DFT-LDA run on Ge5Sn [I-4m2, No. 119] finished: unit cell volume (Z = 2) = 293.2 Å³
PET-OMAD-S (machine-learned potential) run on antifluorite dilithium selenide finished: unit cell volume = 210.4 Å³, number of formula units Z = 4, volume per atom = 17.53 Å³
r2SCAN+rVV10 run on KAc2SbTe2 [P-3m1, No. 164] finished: unit cell volume (6 atoms) = 240.5 Å³
r2SCAN+U+rVV10 run on RbCaMnCl5 [C2/c, No. 15] finished: unit cell volume (Z = 4) = 961.3 Å³
GGA-PBEsol run on Zn3SnS2Se2 [Cmmm, No. 65] finished: unit cell volume = 302.4 Å³, number of atoms in the cell = 16
MS1 run on B4As3P [P-43m] finished: unit cell volume = 105.7 Å³, number of formula units Z = 1
r2SCAN+rVV10 run on SbF3 [Ama2] (remark: doubtful: it relaxed to a cell whose proportions differ from the given one's by over 8%) finished: unit cell volume (Z = 4) = 240.1 Å³
PET-MAD-S 1.6 (machine-learned potential) run on Mo10AlSn [C2/m] finished: unit cell volume (24 atoms) = 382.0 Å³
PBE+D3(BJ) run on Tl2Ga2SSe3 [P3m1, No. 156] finished: unit cell volume (8 atoms) = 216.2 Å³
GGA-PBEsol run on GaAl3N3P [Amm2, No. 38] finished: unit cell volume (16 atoms) = 204.1 Å³
DFT-LDA run on WMoSe4 [Pm, No. 6] finished: unit cell volume = 242.7 Å³, number of formula units Z = 2
r²SCAN run on Mg8S5Se3 [P3m1, No. 156] finished: unit cell volume = 383.9 Å³, number of formula units Z = 1
r2SCAN+rVV10 run on CdI2-type ferrous iodide finished: unit cell volume = 93.28 Å³, number of formula units Z = 1
r²SCAN run on Ca2Ag2Sn3 [Cmcm, No. 63] finished: unit cell volume (Z = 4) = 716.8 Å³, volume per atom = 25.60 Å³
r²SCAN run on lanthanum scandium oxide [P3m1, No. 156] finished: unit cell volume = 69.44 Å³, number of formula units Z = 1, volume per atom = 13.89 Å³
GGA-PBE run on LiMg2Zr [P4/mmm, No. 123] finished: unit cell volume (Z = 1) = 85.56 Å³, volume per atom = 21.39 Å³
PET-OMat-S (machine-learned potential) run on IrCu [C2/m] finished: unit cell volume (Z = 6) = 161.0 Å³, volume per atom = 13.41 Å³
optB86b-vdW run on Sn3PbSe2Te2 [Fmm2] finished: unit cell volume = 982.7 Å³, number of formula units Z = 4
GGA-PBEsol run on cubic PSN [Fm-3m, No. 225] finished: unit cell volume (40 atoms) = 530.5 Å³
HSE run on Ni5GeAs [P4/mmm, No. 123] finished: unit cell volume (7 atoms) = 82.78 Å³, volume per atom = 11.83 Å³
PET-MAD-S 1.6 (machine-learned potential) run on Ga2SbB3N6 [P3m1] finished: unit cell volume = 111.8 Å³, number of formula units Z = 1, volume per atom = 9.315 Å³
GGA-PBEsol run on HfMoN [Pmn2_1, No. 31] finished: unit cell volume = 79.16 Å³, number of formula units Z = 2, volume per atom = 13.19 Å³
r²SCAN run on Mn(OH)3·H2O [Pc, No. 7] finished: unit cell volume (20 atoms) = 143.0 Å³
vdW-DF-cx run on YHTeSe [Pm, No. 6] finished: unit cell volume = 211.9 Å³, number of formula units Z = 2